Simulation summary

r2SCAN+rVV10 predicts that K2Ag2CaCl6 (C2/m) has a field gradient Vzz (Ca) of 1.15 ×10²¹ V/m², a field gradient's asymmetry (Ca) of 0.88, a quadrupole coupling size (Ca) of 1.13 MHz and a highest NQR line (Ca) of 0.223 MHz.
r2SCAN meta-GGA gives Ti6FeS2 (P-62m) a field gradient Vzz (Fe) of 8.57 ×10²¹ V/m², a field gradient's asymmetry (Fe) of 0.00, a field gradient Vzz (S) of -2.44 ×10²¹ V/m², a field gradient's asymmetry (S) of 0.00, a quadrupole coupling size (S) of 4.09 MHz and a highest NQR line (S) of 2.05 MHz.